formula; symmetry; functional; result
Cs2LiCdF6; I4/mmm; DFT-r2SCAN; "unit cell volume 327.5 Å³; number of formula units Z 2"
Fe2Zr3Si4; C2/m; SevenNet-0 (machine-learned potential); "cell volume V 279.2 Å³; number of atoms in the cell 18"
Ti3Ge; Pm-3n, No. 223; PET-OMAD-S (machine-learned potential); cell volume V (8 atoms) 123.3 Å³
AuTiZr2; P4/mmm, No. 123; DFT (LDA); "unit cell volume 75.21 Å³; number of atoms in the cell 4"
SiO2; C2/m; DFT-r2SCAN; "unit cell volume 2177 Å³; number of formula units Z 44"
CdZnSe2; Pmc21; DFT-HSE06; "cell volume 207.5 Å³; number of formula units Z 2"
LiInO2; I41/amd; DFT-r2SCAN; "volume of the unit cell (Z = 4) 174.4 Å³; volume per atom 10.90 Å³"
LiRhCa2N; P4/mmm, No. 123; SG4; "conventional cell volume 95.09 Å³; number of formula units Z 1; volume per atom 19.02 Å³"
CrTa5; P4/mmm, No. 123; DFT-PBEsol; "cell volume V 99.52 Å³; number of formula units Z 1; volume per atom 16.59 Å³"
seligmannite CuPbAsS3; -; revTPSS; "conventional cell volume 532.3 Å³; number of atoms in the cell 24; volume per atom 22.18 Å³"
BiAlSe; Cmc2_1, No. 36; PET-OMat-S (machine-learned potential); "volume of the conventional unit cell 365.4 Å³; number of atoms in the cell 12"
Zn2ZrSc; P4/mmm, No. 123; r2SCAN+SOC; "cell volume V 73.44 Å³; number of atoms in the cell 4"